Ba3SiO5 in I4/mcm, C replacing O, site 16l at 0.13 0.63 0.34 by DFT-HSE06 -> transition level above valence band (+3/+2) 0.84 eV, transition level below conduction band (+3/+2) 4.17 eV, transition level above valence band (+2/+1) 1.00 eV, transition level below conduction band (+2/+1) 4.01 eV, transition level above valence band (+1/0) 1.52 eV, transition level below conduction band (+1/0) 3.50 eV
Ba2TiSi2O8 in P4bm, Ba vacancy by DFT-HSE06 (remark: further charges may be stable) -> transition level above valence band (0/-2) 1.55 eV, transition level below conduction band (0/-2) 4.30 eV
Sr3GeO in Pnma, Ge on O's site by DFT-HSE06 -> transition level above valence band (+1/0) 0.43 eV, transition level below conduction band (+1/0) 0.31 eV, transition level above valence band (0/-1) 0.46 eV, transition level below conduction band (0/-1) 0.27 eV, transition level above valence band (-1/-2) 0.71 eV, transition level below conduction band (-1/-2) 0.02 eV
ThCl4 in I41/amd, Y replacing Th by DFT-HSE06 (remark: further charges may be stable) -> transition level above valence band (0/-1) 0.72 eV, transition level below conduction band (0/-1) 4.60 eV
bixbyite In2O3, Ge replacing In adjacent to N replacing O by PBE0 (remark: the host may rearrange around Ge_In–N_O(+5); Ge_In–N_O(+5) may not be converged) -> transition level above valence band (+5/+3) 0.90 eV
Ba4RhSbO8 in Cmmm, interstitial Rh by DFT-HSE06 (remark: further charges may be stable) -> transition level above valence band (+2/+1) 0.43 eV, transition level below conduction band (+2/+1) 1.42 eV
ferroelectric orthorhombic HfO2, Mg replacing Hf adjacent to Sr replacing Hf by DFT-HSE06 (remark: the host may rearrange around Mg_Hf–Sr_Hf(-2)) -> transition level above valence band (-2/-4) 2.08 eV, transition level below conduction band (-2/-4) 4.00 eV
Ba5SrO6 in C2/m, O interstitial by r2SCAN with HSE06 band edges (remark: further charges may be stable) -> transition level above valence band (0/-2) 2.21 eV, transition level below conduction band (0/-2) 1.27 eV
SrZnAsF in P4/nmm, antisite As on the F sublattice by r2SCAN with HSE06 band edges -> transition level above valence band (+2/+1) 0.51 eV, transition level below conduction band (+2/+1) 0.99 eV, transition level above valence band (+1/0) 0.58 eV, transition level below conduction band (+1/0) 0.93 eV
amorphous N40O20Si40, vanadium replacing Si, mean over sites by DFT-r2SCAN (remark: the same calculation in HSE06 failed its lab check in oxides; a learned potential made the glass) -> transition level above valence band (+1/0) 0.39 eV, transition level above valence band (0/-1) 1.89 eV, transition level above valence band (-1/-2) 3.48 eV
ZrO2 in P42/nmc, Ir replacing Zr by DFT-HSE06 -> transition level above valence band (+2/+1) 1.64 eV, transition level below conduction band (+2/+1) 4.08 eV, transition level above valence band (+1/0) 1.94 eV, transition level below conduction band (+1/0) 3.78 eV
Cu2CdGeSe2S2 in Fmm2, Al replacing Ge by DFT-HSE06 -> transition level above valence band (0/-1) 0.05 eV, transition level below conduction band (0/-1) 1.17 eV
Cd3BeTe4 in I-42m, Li replacing Cd, site 2a at 0 0 0 by DFT-HSE06 -> transition level above valence band (0/-1) 0.06 eV, transition level below conduction band (0/-1) 2.01 eV
SrCaSi in Pnma, Si monovacancy by DFT-HSE06 (remark: further charges may be stable) -> transition level above valence band (+2/+1) 0.78 eV, transition level below conduction band (+2/+1) 0.07 eV
BaHfN2 in P4/nmm, antisite Hf on the Ba sublattice by DFT-HSE06 (remark: further charges may be stable) -> transition level above valence band (+2/+1) 1.93 eV, transition level below conduction band (+2/+1) 0.36 eV
CdS in P63mc, Cd interstitial by DD-RSH-CAM (remark: further charges may be stable) -> transition level above valence band (+2/+1) 2.42 eV, transition level below conduction band (+2/+1) 0.35 eV, transition level above valence band (+1/0) 2.63 eV, transition level below conduction band (+1/0) 0.15 eV